crystal, space group, case, method, result, experiment
MoCo, Pmma, -, r²SCAN+rVV10, calculated energy band gap 0.0 eV, -
calcium carbonate (CaCO3), P321, -, r2SCAN, energy above the ground-state hull 8 meV atom⁻¹; E_coh 6.07 eV/atom; D_calc 2.70 g/cm3, "CaCO3 (R-3c): cohesive energy 2850 kJ/mol (standard enthalpy of atomization); CaCO3 (calcite, R-3c): density 2.71 g/cm³ (at STP)"
In3PO4, P63, -, r²SCAN with spin–orbit coupling, valence-band spin splitting 5 meV; energy separation of the spin-split conduction bands 2 meV, -
NaSmSe2, R-3m, holes, HSE06, (S²σ/τ)_max at T = 300 K 17 ×10¹⁰ W/(m K² s); (S²σ/τ)_max at T = 600 K 40 ×10¹⁰ W/(m K² s); (S²σ/τ)_max at T = 900 K 64 ×10¹⁰ W/(m K² s), -
Mg4NiO5, C2/m, temperature: 300, Boltzmann equation in r²SCAN+U, r2SCAN+U BTE mode-averaged phonon linewidth normalized by frequency at 300 K 0.85 %; off-diagonal share of the phonon thermal conductivity at 300 K in an r2SCAN+U BTE calculation 2.44 %, -
beryllium (Be), P63/mmc, "(10-10)-oriented surface, top layer Be, then Be", r2SCAN, mean tensile surface stress (τ11 + τ22)/2 0.1 N/m, -
BaSnSb2, I4/mcm, -, "Meep, on r²SCAN+rVV10", wire-grid polarisation extinction ratio for 193 nm light 12.2 dB; pass-axis transmittance of the wire grid at 193 nm 28 %, -
Rb2TaSBr5, I4mm, on the lattice of Cs2TaSBr5, HSE06, calculated energy band gap 2.9 eV, -